We ran r2SCAN with HSE06 band edges on the point defect Li$_{\mathrm{i}}$ in KPO$_3$ (potassium metaphosphate) in P2$_1$/c, #14 (remark: further charges may be stable) and found that its unpaired electron number in the q = +1 state is 0.00 and its unpaired electron number in the q = 0 state is 1.
We ran r2SCAN on Ti$_6$CrRu$_5$ in Immm, #71 and found that its Fermi-level DOS projected onto Ti 3d orbitals (per eV per Ti atom) is 0.50, its Fermi-level DOS projected onto Cr 3d orbitals (per eV per Cr atom) is 1.70 and its Fermi-level DOS projected onto Ru 4d orbitals (per eV per Ru atom) is 0.20.
When Ba$_2$TiSe$_5$ in P2$_1$/c, #14 is calculated with r2SCAN+rVV10 shifted to the HSE06 gap, the theoretical absorption threshold measured from the band-gap energy is 0.03 eV, the photon energy at which the direct absorption coefficient reaches 10 μm⁻¹ is 2.40 eV, the linear absorption coefficient (direct transitions, 589 nm) is 0.00 per μm and the photovoltaic efficiency limit of a 0.5 μm film from direct optical transitions is 15.6 %.
When Ti$_7$Pd$_9$Sb$_9$ in C2, #5 is calculated with PBEsol, from the Fermi surface, the mean plasma energy ħω_p is 0.96 eV.
We ran r2SCAN + SOC on HfFe$_4$P$_2$ in P4$_2$/mnm, #136 and found that its magneto-crystalline anisotropy energy density K$_{MCA}$ is 0.72 MJ/m³, its magnetocrystalline energy is 0.10 meV per magnetic atom, its magnetocrystalline anisotropy field μ₀H_A is 1.5 T, its magnetic hardness parameter κ is 0.79, its theoretical limit of the magnetic energy product (BH)_max is 291 kJ/m³ and its spin-only magnetisation is 1.21 T.
When CuHgSi$_3$P$_5$ in C2, #5 is calculated with HSE06, the heat of formation is -0.20 eV atom⁻¹.
When Ir-193 Moessbauer spectrometry of Fe$_2$Ni$_3$Ir in P2$_1$/m, #11 is calculated with r2SCAN, the chemical isomer shift of Ir relative to iridium metal is 0.77 mm/s.
When Nd$_2$Ir$_3$Ge$_5$ in Ibam, #72 is calculated with r2SCAN, the density of states at the Fermi level is 0.35 per eV per atom.
When HfZrTiNi$_3$PdAs$_4$ in Pm, #6 is calculated with r2SCAN, the Fermi-level DOS projected onto As 4p orbitals (per eV per As atom) is 0.064.
We ran r2SCAN on MoNiB in Pnma and found that its volume per atom is 10.2 A^3/atom.
We ran r2SCAN on InAl$_2$Sb$_3$ in I$\bar{4}$m2, #119 and found that its elastic tensor component C$_{33}$ is 77.57 GPa, its elastic tensor component C$_{44}$ is 36.50 GPa, its Poisson's ratio (Voigt–Reuss–Hill average) is 0.266, its Vickers hardness (empirical model) is 4.336 GPa, its polycrystalline P-wave velocity is 4.368 km s⁻¹ and its v$_t$ (polycrystal) is 2.467 km s⁻¹.
We ran r2SCAN on La$_3$Zn$_3$SbSi$_2$O$_{14}$ in P321, #150 and found that its stiffness matrix element C$_{11}$ is 159 GPa, its stiffness matrix element C$_{12}$ is 88.1 GPa, its stiffness matrix element C$_{13}$ is 94.3 GPa, its stiffness matrix element C$_{33}$ is 229 GPa, its stiffness matrix element C$_{44}$ is 42.4 GPa and its stiffness matrix element C$_{14}$ is 3.6 GPa.
We ran r2SCAN on orthorhombic copper cadmium germanium sulfide and found that its Cu a-axis RMS displacement at 298 K is 0.127 angstrom, its b-axis RMS displacement of Cu at 298 K is 0.128 angstrom, its rms vibrational amplitude of copper in the c direction at 298 K is 0.121 angstrom, its Cd a-axis RMS displacement at 298 K is 0.119 angstrom, its b-axis RMS displacement of Cd at 298 K is 0.125 angstrom and its rms vibrational amplitude of cadmium in the c direction at 298 K is 0.117 angstrom.
We ran HSE06 on a nearest-neighbor N$_{\mathrm{O}}$–Si$_{\mathrm{Ga}}$ pair in monoclinic gallium oxide (remark: the host may rearrange around N_O–Si_Ga(+6); N_O–Si_Ga(+6) may not be converged) and found that its total magnetization for charge state q = +6 is 0 μB.
When holes in CaBiO3 in P21/c is calculated with HSE06 + SOC, the 300 K Seebeck coefficient when doped to 1e+18 carriers per cubic centimeter is 626 uV/K, the 300 K Seebeck coefficient when doped to 1e+19 carriers per cubic centimeter is 428 uV/K, the 300 K Seebeck coefficient when doped to 1e+20 carriers per cubic centimeter is 229 uV/K and the 300 K Seebeck coefficient when doped to 1e+21 carriers per cubic centimeter is 55 uV/K.
When the (10-10) surface of AgAl5 in P-3m1 (5.0 Å film) is calculated with r2SCAN, the ⟨d$_{NN}$⟩ is 2.576 angstrom, the z$_{max}$ − z$_{min}$ of the slab's atomic positions is 3.110 angstrom and the closest atom–atom distance is 2.531 angstrom.